DFT results

At the r2SCAN level, Ir2MnGe (Fm-3m, no. 225) shows a unit-cell volume (Z = 4) of 224.5 Å³ and a volume per atom of 14.03 Å³. According to r2SCAN, BaAu (Pnma) has a unit-cell volume of 267.8 Å³ and a number of atoms in the cell of 8. According to r2SCAN, CrVO4-type InPO4 (Cmcm) has a unit-cell volume of 291.8 Å³ and a number of atoms in the cell of 24. At the PBEsol level, AuCu3-type TmPt3 shows a unit-cell volume of 65.36 Å³ and a number of formula units Z of 1.